Computed values

| Compound | Space group | Method | Remark | Result |
|---|---|---|---|---|
| PbZnTe2 | R-3m | GGA-PBEsol | - | cell volume V (hexagonal axes) 331.5 Å³; number of formula units Z 3 |
| TlAlPAs | R3m | r²SCAN+D3(BJ)-ATM | - | unit cell volume (hexagonal axes) 595.7 Å³; number of atoms in the cell 24 |
| HfNb2Au9 | P-3m1 | HSE | - | volume of the unit cell 216.7 Å³; number of atoms in the cell 12 |
| Al7N2P3As2 | Imm2 | PW91 | - | unit cell volume 509.4 Å³; number of formula units Z 2 |
| Sr4Mg2WTeO12 | P-1 | r²SCAN+rVV10 | - | volume of the unit cell 245.2 Å³; number of atoms in the cell 20 |
| ZnMn2Se4 | Fd-3m | SevenNet-0 (machine-learned potential) | - | unit-cell volume 1220 Å³; number of atoms in the cell 56 |
| Ag3PS4 | P-43m | PET-OMAD-S (machine-learned potential) | - | conventional cell volume (8 atoms) 167.1 Å³; volume per atom 20.89 Å³ |
| Al3In | I4/mmm | PET-OMat-S (machine-learned potential) | - | conventional cell volume 154.5 Å³; number of formula units Z 2; volume per atom 19.32 Å³ |
| SnMoN2 | Pmn21 | r²SCAN+rVV10 | - | cell volume 110.1 Å³; number of atoms in the cell 8; volume per atom 13.76 Å³ |
| Ag3Cu2NiSn2 | R3m | r²SCAN | - | cell volume (hexagonal axes) 390.8 Å³; number of formula units Z 3 |
| ZrIrCo | Imma | MACE-MPA-0 (machine-learned potential) | - | conventional cell volume (12 atoms) 184.8 Å³ |
| rock-salt ScS | Fm-3m | GGA-PBEsol | - | unit cell volume (8 atoms) 136.1 Å³ |
| PtPb | P63/mmc | GGA-PBE | - | unit cell volume (4 atoms) 92.48 Å³ |
| Y2Se3 | R-3m | PBE+D3(BJ) | - | unit cell volume (hexagonal axes) 412.4 Å³; number of formula units Z 3; volume per atom 27.50 Å³ |
| TiCrAl6 | P4/mmm | GGA-PBEsol | - | volume of the unit cell 118.6 Å³; number of formula units Z 1 |
| ZrSSe | C2/m | r²SCAN+D3(BJ) | - | unit cell volume 291.6 Å³; number of formula units Z 4; volume per atom 24.30 Å³ |
| TlAg3Te2 | C2/m | r²SCAN+rVV10 | - | volume of the unit cell (Z = 4) 631.7 Å³ |
| Sr3CuZn3 | C2/m | r²SCAN | - | cell volume V (28 atoms) 766.9 Å³ |
| InGa2As3 | Imm2 | SevenNet-0 (machine-learned potential) | - | unit cell volume 307.7 Å³; number of atoms in the cell 12; volume per atom 25.64 Å³ |
| B1 MgS | - | r²SCAN+rVV10 | - | volume of the unit cell (8 atoms) 139.8 Å³ |
| HgIBr | Cmc21 | HSE06+D3 | - | cell volume 414.5 Å³; number of formula units Z 4 |
| ordered CdSiP0.5Sb1.5 | C2 | r²SCAN | - | unit cell volume (16 atoms) 444.4 Å³ |
| HfMoSn | I4/mmm | r²SCAN | - | unit cell volume (12 atoms) 243.2 Å³ |
| Y3NiHfN5 | Cm | r²SCAN | - | unit cell volume 253.0 Å³; number of formula units Z 2 |
| ordered In0.5Ga0.375Al0.125Sb | P-4m2 | r²SCAN | - | volume of the conventional unit cell 512.4 Å³; number of atoms in the cell 16 |
| Ba3InSe4Cl | I4/mcm | r²SCAN+rVV10 | - | unit cell volume 1101 Å³; number of formula units Z 4 |
| CrNbC2 | Pmm2 | r²SCAN | - | cell volume 39.77 Å³; number of atoms in the cell 4; volume per atom 9.942 Å³ |
| Ti2Ag5Au | Cmmm | HSE | doubtful | volume of the unit cell 283.2 Å³; number of atoms in the cell 16; volume per atom 17.70 Å³ |
| B2 RuSi | - | PET-MAD-S 1.6 (machine-learned potential) | - | unit cell volume (2 atoms) 24.75 Å³ |
| Al4PAs2Sb | R3m | GFN1-xTB (tight binding) | - | unit cell volume (hexagonal axes) 537.0 Å³; number of formula units Z 3 |
| La3AlS6 | Cmc21 | r²SCAN+rVV10 | - | unit-cell volume (40 atoms) 1034 Å³; volume per atom 25.86 Å³ |
| C15 Cr2Zr | Fd-3m | GGA-PBEsol | - | cell volume (Z = 8) 350.5 Å³ |